Calculated properties

When Pt2W3N [P4132] is calculated with r²SCAN, the plasma frequency is 1.47 eV, the rms Fermi velocity is 2.40 ×10⁵ m/s and the resistivity times mean free path is 58.8 ×10⁻¹⁶ Ω m². When La2Te4SeS [Amm2] (temp. 600 K) is calculated with r2SCAN+rVV10, the frequency below which heat is carried (50%) is 65 cm-1 and the frequency below which heat is carried (90%) is 117 cm-1. When ZrPdF6 [R-3] (P = 6 GPa) is calculated with TM, the reflectance at 589 nm is 5.289 %, the refractive index at 589 nm is 1.597, the extinction coefficient at 589 nm is 0.011, the refractive index at 193 nm is 1.540 and the extinction coefficient at 193 nm is 0.163. We ran r²SCAN on Ta2CdBa3O9 [P-3m1] and found that its bulk modulus is 146 GPa. When C10H2N4O8Pb3 [C2/c] is calculated with r2SCAN+rVV10, the electron mass (at 19° from the normal to the bc plane) is 1.9 m_e, the electron mass (along b) is 3.7 m_e and the electron mass (at 19° from c) is 11 m_e. When Sc on Al's site in ScAlO3 perovskite [Pnma] is calculated with r2SCAN with HSE06 band edges, the emission width at 300 K (hole capture at charge -1) is 0.51 eV. When the (100) facet of cubic AlF3 (terminated by a half layer of F over AlF2, from the bulk band edges) is calculated with HSE, the surface electron affinity is 3.15 eV. We ran r²SCAN on SnCs2H4F10 [P21/c] and found that its formation energy is -2.39 eV/atom. We ran r²SCAN on Zn4Ag3 [P63/m] and found that its states at the Fermi level per eV per atom of its element (Ag 4d) is 0.042 and its states at the Fermi level per eV per atom of its element (Zn 3d) is 0.005. We ran r2SCAN + SOC on MnAu4Bi [P4/mmm] and found that its magnetic anisotropy constant is -3.74 MJ/m³, its magnetic anisotropy energy is -2.7 meV per magnetic atom and its spin magnetisation is 0.45 T. We ran r2SCAN+rVV10 on C:H glass (89 at.% C and 11 at.% H, mass density 2.310 g cm⁻³) (remark: a learned potential made the glass) and found that its Young's modulus is 295 GPa, its mean coordination is 3.22, its mean bond length is 1.453 Å, its formation energy is 0.485 eV/atom and its pressure is 2.7 GPa. We ran HSE on CdPdYGe2 [I-4m2] and found that its bulk modulus is 98 GPa.